* AgAuBa4O6 (Cmcm): DFT-r2SCAN conduction-band effective mass 1.90 mₑ
* CsH2IS (Pmma): DFT-PBEsol conduction-band effective mass 0.45 mₑ
* AgF6Pd2 (C2/m): DFT-r2SCAN conduction-band effective mass 1.20 mₑ
* AuH2I4Rb (I222): r²SCAN+D4 conduction-band effective mass 0.41 mₑ
* C26H34N4 (P-1), at 1 GPa: SCC-DFTB+LJ (tight binding) (remark: doubtful) conduction-band effective mass 6.75 mₑ
* Br3I2In4Tl (C2/m): DFT-r2SCAN conduction-band effective mass 0.29 mₑ
* Li6Be3(BO3)4 (P-1): DFT-r2SCAN conduction-band effective mass 0.76 mₑ
* Na3MoO4Cl (P4/nmm): DFT-r2SCAN conduction-band effective mass 3.00 mₑ